According to r2SCAN, MgAu2Ga (P63/mmc) has a ρλ along the worst axis of 27.4 ×10⁻¹⁶ Ω m². At the r2SCAN level, Sr2Ir3AuGa4 (P-4m2) shows a ρλ along the worst axis of 26.1 ×10⁻¹⁶ Ω m².